DFT results

- LiVMoO6 (space group R3, no. 146): r²SCAN+rVV10 ρ_calc 4.28 g cm⁻³, ΔE vs. competing phases 34 meV/atom, cohesive energy of the solid 5.62 eV atom⁻¹
- BaAu2O4 (space group I41/a, no. 88): r2SCAN ρ_calc 9.19 g cm⁻³, ΔE vs. competing phases -227 meV/atom, cohesive energy of the solid 4.11 eV atom⁻¹
- Ce2AuN2Br (space group P4/nmm, no. 129): r2SCAN ρ_calc 7.94 g cm⁻³, cohesive energy of the solid 5.29 eV atom⁻¹
- YCu (space group Pm-3m, no. 221): r2SCAN ρ_calc 6.10 g cm⁻³, ΔE vs. competing phases 21 meV/atom, cohesive energy of the solid 4.23 eV atom⁻¹, density of states at the Fermi level 0.53 per eV per atom
- Rb3LuF6 (space group P21/c, no. 14): r2SCAN ρ_calc 4.44 g cm⁻³, cohesive energy of the solid 4.73 eV atom⁻¹
- VS4 (vanadium tetrasulphide) (space group P-1, no. 2), spin-paired calculation: r²SCAN+rVV10 ρ_calc 2.75 g cm⁻³, cohesive energy of the solid 4.06 eV atom⁻¹ [lab value: VS4 (patronite, C2/c): density 2.834 g/cm³ (calculated from cell, X-ray)]
- SrNa (space group Pm-3m, no. 221): PBEsol ρ_calc 2.078 g cm⁻³, average distance from each atom to its closest neighbor 3.858 Å, cell parameter a 4.454 Å, average distance from the Na site to its 8 nearest neighbors 3.858 Å
- Cs2Pb2O5 (space group C2/m, no. 12): r2SCAN ρ_calc 6.40 g cm⁻³, ΔE vs. competing phases 96 meV/atom, cohesive energy of the solid 3.50 eV atom⁻¹
- monoclinic tungsten diphosphide: r2SCAN ρ_calc 9.25 g cm⁻³, cohesive energy of the solid 5.30 eV atom⁻¹, density of states at the Fermi level 0.25 per eV per atom [lab value: density 9.3 g/cm³ (α)]
- RbGdF4 (space group P-6, no. 174): PBE ρ_calc 5.60 g cm⁻³, ΔE vs. competing phases 63 meV/atom, cohesive energy of the solid 5.09 eV atom⁻¹
- La2Hf5Be12 (space group R-3m, no. 166): r2SCAN ρ_calc 7.51 g cm⁻³, ΔE vs. competing phases 55 meV/atom, cohesive energy of the solid 4.62 eV atom⁻¹, density of states at the Fermi level 0.46 per eV per atom
- Sm2MoSiO8 (space group P-1, no. 2), spin-paired calculation: r2SCAN ρ_calc 6.20 g cm⁻³
- Rb2TlAl3F12 (space group R-3m, no. 166), spin-paired calculation: r2SCAN ρ_calc 4.30 g cm⁻³, cohesive energy of the solid 4.89 eV atom⁻¹
- NaMn2N3 (space group C2/m): r2SCAN ρ_calc 5.19 g cm⁻³, ΔE vs. competing phases 60 meV/atom, cohesive energy of the solid 4.05 eV atom⁻¹, density of states at the Fermi level 0.13 per eV per atom
- LiOH·3H2O (space group Cm, no. 8): r²SCAN+rVV10 ρ_calc 1.36 g cm⁻³, ΔE vs. competing phases 34 meV/atom, cohesive energy of the solid 3.64 eV atom⁻¹
- LiBiO2 (space group P1, no. 1): r2SCAN ρ_calc 6.91 g cm⁻³, ΔE vs. competing phases 9 meV/atom, cohesive energy of the solid 3.98 eV atom⁻¹
- PaTc2Sb (space group Fm-3m, no. 225): r2SCAN ρ_calc 12.17 g cm⁻³, cohesive energy of the solid 5.60 eV atom⁻¹, density of states at the Fermi level 0.15 per eV per atom
- In2NSb (space group R3m): r2SCAN ρ_calc 6.296 g cm⁻³, average distance from each atom to its closest neighbor 2.348 Å, cell parameter a 3.956 Å, lattice constant c 21.33 Å, average distance from the Sb site to its 4 nearest neighbors 2.796 Å
- Ca2FeTeCl4 (space group P-3m1, no. 164): r²SCAN+U+rVV10 ρ_calc 3.05 g cm⁻³, density of states at the Fermi level 0.02 per eV per atom
- TiMo2Al (space group Fm-3m): r2SCAN ρ_calc 7.19 g cm⁻³, ΔE vs. competing phases 331 meV/atom, cohesive energy of the solid 4.86 eV atom⁻¹, density of states at the Fermi level 1.43 per eV per atom
- MgNiO2 (space group C2/m): r2SCAN ρ_calc 5.23 g cm⁻³, cohesive energy of the solid 5.09 eV atom⁻¹
- CuI5Br4 (space group I-4): r²SCAN+rVV10 ρ_calc 4.49 g cm⁻³, cohesive energy of the solid 1.76 eV atom⁻¹
- Cu2MgSiTe4 (space group I-42m, no. 121): r²SCAN+rVV10 ρ_calc 5.23 g cm⁻³, ΔE vs. competing phases 23 meV/atom, cohesive energy of the solid 3.43 eV atom⁻¹
- NaZn2InS4 (space group P-3m1, no. 164): r2SCAN ρ_calc 4.04 g cm⁻³, ΔE vs. competing phases 27 meV/atom, cohesive energy of the solid 3.30 eV atom⁻¹
- U4Zn7Ga6 (space group Im-3m, no. 229): PBE ρ_calc 9.43 g cm⁻³, cohesive energy of the solid 2.92 eV atom⁻¹, density of states at the Fermi level 1.30 per eV per atom
- Y12Ni4Cu3 (space group Immm, no. 71): r2SCAN ρ_calc 5.45 g cm⁻³, cohesive energy of the solid 4.39 eV atom⁻¹, density of states at the Fermi level 1.118 per eV per atom
- orthorhombic lithium manganese dioxide: r²SCAN+U ρ_calc 4.23 g cm⁻³ [lab value: density 4.2 g/cm³ (orthorhombic)]
- Zr5FePt3 (space group P63/mcm, no. 193): r2SCAN ρ_calc 10.83 g cm⁻³, ΔE vs. competing phases 128 meV/atom, cohesive energy of the solid 6.29 eV atom⁻¹, density of states at the Fermi level 0.91 per eV per atom
- LuOBr (lutetium oxide bromide) (space group Pnma, no. 62): r²SCAN+rVV10 ρ_calc 7.97 g cm⁻³, ΔE vs. competing phases 229 meV/atom, cohesive energy of the solid 5.94 eV atom⁻¹
- NaYTe2 (space group R-3m, no. 166): PBE ρ_calc 4.75 g cm⁻³, ΔE vs. competing phases -85 meV/atom, cohesive energy of the solid 3.87 eV atom⁻¹
- MgRh6Sb4 (space group P-6m2): r2SCAN ρ_calc 9.26 g cm⁻³, cohesive energy of the solid 4.41 eV atom⁻¹, density of states at the Fermi level 0.45 per eV per atom
- AgCrS2 (silver chromium disulfide) (space group R-3m, no. 166): r2SCAN ρ_calc 4.75 g cm⁻³, cohesive energy of the solid 3.81 eV atom⁻¹